Calculated properties

CuPdY2 [No. 11] by r²SCAN → energy above hull 0.0 meV/atom, cohesive energy 4.65 eV/atom, states at Fermi level 0.55 per eV per atom, unenhanced Sommerfeld coefficient 5.16 mJ/(mol K²), density 6.56 g/cm³